Computed values

As measured, NaMnFe2P3O12 (C2/c) has a refractive index of 1.802 (alluaudite, at 589 nm, middle principal value, natural sample, Fe/Mn = 2.29).
Task: estimate the HSE06 result for NaMnFe2P3O12 (C2/c, monoclinic).
Answer: ε_inf 3.26, refractive index (RI) 1.81, linear birefringence 0.073, normal-incidence reflectivity from ε_∞ 0.083 and electronic part of the polarisability (α_el) 22.6 Å³ per formula unit

Q: What does r²SCAN give for Fe3V3Si2 (R-3m, rhombohedral)?
A: The magnetic moment per atom is 0.00 Bohr magnetons per atom.

Q: What does r²SCAN give for MgBeS2 (Cm)?
A: The maximum Pockels coefficient r_max is 0.93 pm/V, the largest product of the cubed refractive index and the Pockels coefficient is 8.44 pm/V and the maximum electro-optic figure of merit n³r/ε (ε along the field) is 1.11 pm/V.

Q: What does r2SCAN+D3(BJ) give for Ir_{Si} in thortveitite (scandium disilicate) (1/8 substitution)?
A: The calculated largest E_g near the Fermi energy is 1.284 eV and the calculated energy gap between occupied and unoccupied states is 1.284 eV.

Task: estimate the HSE06 with spin–orbit coupling result for electrons in GaInCu2Te4 (I-4, tetragonal).
Answer: peak relaxation-time-normalized power factor at 300 K 9.5 ×10¹⁰ W/(m K² s), peak relaxation-time-normalized power factor at 600 K 32 ×10¹⁰ W/(m K² s) and peak relaxation-time-normalized power factor at 900 K 56 ×10¹⁰ W/(m K² s)

Q: What does HSE06 give for Cl substituting for O in CaLa2O4 (Fd-3m) (1 in 16)?
A: The calculated largest E_g near the Fermi energy is 4.046 eV, the calculated energy gap between occupied and unoccupied states is 0.885 eV, the M_tot per cell is 1 μ_B and the highest spin magnetic moment among all atomic sites is 0.084 μ_B.

Task: estimate the r²SCAN result for TmTiGe (P4/nmm).
Answer: enthalpy of formation -0.81 eV/atom

Q: What does r2SCAN+U give for the (010) surface of Mn3Sr4O10 (Cmce, orthorhombic)?
A: The E_vac − E_VBM is 4.32 eV.

Task: estimate the r²SCAN result for InAg2Lu (I4/mmm, tetragonal).
Answer: volume per atom 20.2 Å³/atom

Q: What does HSE06 give for the (11-1) surface of Mg2Cd2Te3Se (C2) (ending in MgCdTeSe over CdTe, from the bulk band edges)?
A: The E_vac − E_VBM is 6.17 eV.

Q: What does r²SCAN give for Y4AsS3 (Pm-3m, cubic)?
A: The enthalpy of formation is -2.17 eV/atom.

Task: estimate the r²SCAN result for Y2CaSi2S8 (Cc, monoclinic) (temperature: 300 K).
Answer: median heat-carrier MFP 6.3 nm, median group velocity of heat-carrying phonons 2.3 km s⁻¹ and median heat-carrier lifetime 2.4 ps

Task: estimate the r2SCAN+rVV10 result for Cs3Bi (Fm-3m).
Answer: bulk modulus B_0 12 GPa

Task: estimate the r2SCAN+U result for VSiF6 (R-3, rhombohedral).
Answer: magnetic moment per atom 0.38 Bohr magnetons per atom

Q: What does r2SCAN+rVV10 with HSE06 band edges give for SiO2(10-11) [P3221] on LaNbO4(110) [C2/c], lattice match 2?
A: The valence band offset (SiO2 relative to LaNbO4) is -1.47 eV and the conduction band offset (SiO2 relative to LaNbO4) is 1.13 eV.

Q: What does r²SCAN give for Sr3NiC4 (C2/m)?
A: The volume per atom is 18.1 Å³/atom.

Task: estimate the r2SCAN+rVV10 result for C13H14N2O4 (P21, monoclinic).
Answer: electron effective mass at 5° from the normal to the bc plane 4.3 m_0, effective mass of electrons along the crystallographic b axis 14 m_0 and effective mass m_n* for electrons 5° away from the c axis 30 m_0

Q: What does r²SCAN give for Tm12Fe3In2 (I4/mmm) (remark: 4f moments left out)?
A: The largest atomic magnetic moment is 2.61 μ_B, the μ_0M_s is 0.00 T, the magnitude of the spin polarization at the Fermi level is 0.00 % and the magnetic energy difference ΔE = E_other − E_FM (lowest-energy other order) is -7 meV per magnetic atom.

Task: estimate the r²SCAN result for CrP2O8 (C2/c).
Answer: calculated band gap 0.18 eV

Task: estimate the r2SCAN+SOC result for Pt2B (Pnnm, orthorhombic).
Answer: D(E) averaged from about 0.2 eV below to about 0.2 eV above E_F 0.242 states/eV per atom

Q: What does r2SCAN+rVV10 give for the Pb2ZrTiO6(110) [I4mm] [perovskite (100)]/ZnAl2O4(100) [Fd-3m] interface?
A: The closest atomic contact across the interface is 1.78 Å and the interface dipole barrier is -2.73 eV.

Q: What does r2SCAN+rVV10 give for Bi2LaSrS6 (P21/c, monoclinic)?
A: The electric field gradient V_zz at Sr is 3.22 ×10²¹ V/m², the asymmetry parameter of the electric field gradient at Sr is 0.49, the magnitude of the Sr quadrupole coupling constant is 23.8 MHz, the highest pure quadrupole resonance frequency of strontium is 3.88 MHz, the electric field gradient V_zz at La is 6.20 ×10²¹ V/m² and the asymmetry parameter of the electric field gradient at La is 0.19.

Task: estimate the r²SCAN result for Zr3O3N2 (Cmcm, orthorhombic).
Answer: enthalpy of formation -2.90 eV/atom

Task: estimate the r2SCAN+rVV10 result for Pm-3m RbCaF3(110) on F-43m GaSb(110).
Answer: ideal work of separation (W_sep) 0.78 J/m^2, closest atomic contact across the interface 1.98 Å and interface dipole barrier -0.73 eV

Task: estimate the PBEsol result for a neutral Pd vacancy in IrPt6Pd (P4/mmm) (32-atom cell).
Answer: D(E) averaged from about 0.4 eV below to about 0.4 eV above E_F 1.446 states/eV per atom

Q: What does PBEsol give for the (010) surface of AgSbSe (Pnma, orthorhombic) (4.3 Å thick film)?
A: The E_surf is 0.32 J/m^2.

Task: estimate the r2SCAN+U result for Tc2Ti3ZrSr6O18 (I4, tetragonal).
Answer: energy gain ΔE of the spin-spiral (SS) state vs. the lowest collinear state 0.0 meV per magnetic atom, deviation from collinearity of the nearest mutually rotated spins in the spin spiral 0.00 degrees and turn angle per unit length of the magnetic spiral 0 ° per nm

Q: What does r²SCAN give for Ni2Ti (Fd-3m, cubic) (+1.6% [001] uniaxial strain)?
A: The mass per unit volume is 7.434 g/cm^3, the mean nearest-neighbor separation is 2.474 Å, the shortest Ni–neighbor distance in the first coordination shell is 2.338 Å, the longest Ni–X distance (X = first-shell neighbor) is 2.363 Å and the average strain perpendicular to the loading direction is -0.489 %.

Q: What does r2SCAN+rVV10 shifted to the HSE06 gap give for SmLa2K3S6 (C2/m, monoclinic)?
A: The long-wavelength refractive index is 2.15, the ε_inf is 4.61, the n at 589 nm is 2.25, the birefringence Δn at long wavelengths is 0.115, the birefringence (λ = 589 nm) is 0.143 and the reciprocal dispersive power is 15.

Task: estimate the HSE06 result for Va_{B} in Hg2AgBS4 (Pmn21, orthorhombic) (remark: further charges may be stable).
Answer: E(+1/−1) - E_VBM 1.06 eV, E_CBM - E(+1/−1) 0.58 eV, E(−1/−3) - E_VBM 1.42 eV and E_CBM - E(−1/−3) 0.22 eV

Task: estimate the r2SCAN+rVV10 result for C12H12Cl2CuN2O10 (P-1, triclinic).
Answer: distance to the convex hull 583 meV atom⁻¹, cohesive energy per atom 4.47 eV/atom and mass per unit volume 2.01 g/cm^3

Task: estimate the rev-vdW-DF2 result for CaAsS3 (R-3).
Answer: average electron effective mass 0.83 m_0